| Crystal | Symmetry | Method | Maximum first-shell Zn–neighbour separation r_max [angstrom] |
|---|---|---|---|
| triclinic Zn2Au8ScHf | P-1 | r²SCAN | 3.340 |